First-principles data

With r²SCAN, we obtain for RbSr2AsBr2 (space group P-6m2) a volume of the unit cell of 213.3 Å³, a number of formula units Z of 1 and a volume per atom of 35.55 Å³.
Calculations on SnC (space group P63mc) with r²SCAN yield a volume of the unit cell of 192.9 Å³ and a number of formula units Z of 6.